Cu2AgGa2 [Cmmm] / r²SCAN / electrons per atom (filled shells, Ga 4p): 2.4 / band centre from the Fermi level (filled shells, Ga 4p): -3.95 eV
Sr2CuZn2P3 [P63/mmc] / r²SCAN / distance to the next valence band: 0.00 eV
ScGaO3 [Pnma] / r²SCAN / elastic constant (C44): 78.1 GPa / elastic constant (C55): 91.6 GPa / elastic constant (C66): 118 GPa
Co5Li [P4/mmm] / HSE06 / lowest optical phonon at the zone centre (negative if imaginary): 60.99 cm⁻¹